DFT results

Task: estimate the r2SCAN+SOC result for C₂₈H₁₂F₄N₄O₂S₂ in P1̄, triclinic.
Answer: spin splitting of the valence band 0.00 meV, VB spin-splitting coefficient α 0.00 eV Å, conduction-band spin splitting 0.00 meV and spin-splitting parameter α of the conduction band 0.00 eV Å

Task: estimate the r2SCAN+rVV10 result for TbSrTlBr₆ in P3̄1c, trigonal (remark: 4f levels left out).
Answer: energy above the convex hull 39 meV per atom, mass density 4.60 g/cm3 and spin-orbit-corrected formation energy per atom -1.920 eV/atom

Q: What does r²SCAN give for LiPr2AgO2Se2 in P-4m2 (remark: 4f levels left out)?
A: The energy above the convex hull is 4 meV per atom and the mass density is 6.31 g/cm3.

Task: estimate the HSE result for Ag₆BaF₁₂ in R3̄m, rhombohedral.
Answer: high-frequency relative permittivity 13.8, index of refraction 3.72, double refraction 2.816, sub-gap reflectivity R 0.332 and electronic part of the polarisability (αel) 53.6 Å³ per formula unit

Q: What does r²SCAN give for the (101̄) surface plane of Ni₃SnP₄O₁₆ in Pm, monoclinic (top layer a half-occupied layer of O, then 2 O and O, from the bulk band edges)?
A: The surface electron affinity (EA) is 6.5 eV.

Q: What does HSE06+SOC give for CB electrons in LaAs₂P₃ in P2₁/m, monoclinic?
A: The thermoelectric power at 600 K and a carrier density of 1e+18 cm⁻³ is -7 μV/K, the thermoelectric power at 600 K and a carrier density of 1e+19 cm⁻³ is -60 μV/K, the thermoelectric power at 600 K and a carrier density of 1e+20 cm⁻³ is -145 μV/K and the thermoelectric power at 600 K and a carrier density of 1e+21 cm⁻³ is -51 μV/K.

Task: estimate the HSE result for CrKSe₂ in R3̄m, rhombohedral.
Answer: calculated smallest valence-to-conduction band separation at the same k-point 2.20 eV

Task: estimate the r2SCAN with HSE06 band edges result for interstitial O in Ba2Mg(BO3)2 in R-3m (remark: further charges may be stable).
Answer: (−1/−2) level relative to the valence band maximum 2.28 eV and (−1/−2) level's depth below the conduction band minimum 4.32 eV

Q: What does r2SCAN+rVV10 give for CuScSnTe3 in C2/m?
A: The energy above the convex hull is 102 meV per atom, the cohesive energy of the solid is 3.83 eV/atom, the mass density is 6.25 g/cm3 and the spin-orbit-corrected formation energy per atom is -0.601 eV/atom.

Q: What does GGA-PBEsol give for Co₃SmB₂ in P6/mmm, hexagonal?
A: The lattice constant a is 5.048 Å, the c-axis length is 2.892 Å, the mass density is 9.075 g/cm3, the mean nearest-neighbour (NN) spacing is 2.193 Å, the d_min(Sm–first shell) is 2.892 Å and the maximum first-shell bond length around samarium is 2.915 Å.
In experiments on it, a = 5.101 Å (298 K).

Task: estimate the r²SCAN result for the (130) surface of Ti2Ge3Si in C2221.
Answer: surface formation energy 1.4 J m⁻²

Task: estimate the r²SCAN result for pyrite-type PbO₂.
Answer: mass density 10.24 g/cm3, E_hull (compound itself excluded from the hull) 34 meV per atom, cohesive energy of the solid 3.72 eV/atom and Fermi-level density of states 0.05 per eV per atom
Measurements on PbO2 (P42/mnm) find a density of 9.643 g/cm³ (293 K) and a cohesive energy of 3.354 eV per atom (298.15 K, atomisation enthalpy at 298 K).

Task: estimate the r²SCAN result for Ga₅Rh₂Ca in Immm, orthorhombic.
Answer: imaginary part of the interband dielectric function at 3 eV 8.7 and imaginary part of the interband dielectric function at 5 eV 8.0

Task: estimate the HSE result for MgRu2Al3 in P4/mmm (remark: without LO-TO splitting).
Answer: top zone-centre optical mode 431 cm-1

Task: estimate the r²SCAN result for Mg₃Sr₂ in Cmce, orthorhombic.
Answer: electric field gradient (EFG) Vzz at strontium nuclei -1.78 ×10²¹ V/m², EFG asymmetry (Sr) 0.84, modulus of the strontium nuclear quadrupole coupling e²Qq/h 13.1 MHz and highest-frequency Sr NQR line 2.06 MHz

Task: estimate the r2SCAN+rVV10 with HSE06 band edges result for a missing Ca atom (VCa) in Sn₂CdCaSe₄ in P2/m, monoclinic.
Answer: (0/−1) level relative to the valence band maximum 0.00 eV, (0/−1) level's depth below the conduction band minimum 0.27 eV, (−1/−2) level relative to the valence band maximum 0.00 eV and (−1/−2) level's depth below the conduction band minimum 0.27 eV

Q: What does r2SCAN with HSE06 band edges give for the ZrRh₃–Ge(001) interface (remark: this method failed its lab check)?
A: The Ec − EF at the interface is 0.61 eV and the EF − Ev at the interface is 0.04 eV.

Task: estimate the N12 result for Al₃CuNb₂ in R3̄m, rhombohedral (remark: without LO-TO splitting).
Answer: top zone-centre optical mode 550 cm-1

Task: estimate the r²SCAN result for MoBa₂O₃F₄ in Cc, monoclinic (remark: without LO-TO splitting).
Answer: top zone-centre optical mode 948 cm-1

Q: What does GGA-PBEsol give for CsIBr2 in R-3m?
A: The CBM effective mass is 0.70 m0.

Task: estimate the r2SCAN+rVV10 result for P2/c InTaO4(110) on Ia-3 Gd2O3(110).
Answer: W_sep 2.74 J m⁻², shortest film–substrate distance 1.96 Å and interface dipole barrier 2.01 eV

Task: estimate the r²SCAN result for the (0001) surface of C6N16 in P63/m.
Answer: surface formation energy 0.1 J m⁻²

Q: What does r²SCAN give for Mo2CoB2 in Immm?
A: The signed spin polarisation of the current (majority +, minority −) is 0.00 %, the minimum plasma energy ħω_p over all directions is 3.67 eV, the maximum directional plasma frequency ωp,max is 4.69 eV, the bulk resistivity times mean free path, ρ0λ is 10.8 10⁻¹⁶ Ω m², the resistivity × electron MFP, best axis is 9.0 10⁻¹⁶ Ω m² and the resistivity–mean free path product along the least favorable axis is 13.8 10⁻¹⁶ Ω m².

Q: What does a dielectric-dependent hybrid+SOC give for the Sr₀.₅Pb₀.₅Zr₀.₅Sn₀.₅O₃/SrZrO₃ interface on PrScO₃(001) (remark: this method failed a lab check: barrier for electrons)?
A: The ΔEc (SrZrO₃ relative to Sr₀.₅Pb₀.₅Zr₀.₅Sn₀.₅O₃) is 0.395 eV.